Task: estimate the r2SCAN result for ScRh$_{2}$Sn$_{2}$ (Pmmn).
Answer: Bader volume averaged over Sc sites 10.7 Å^3, Bader volume averaged over Rh sites 21.2 Å^3 and Bader volume averaged over Sn sites 21.3 Å^3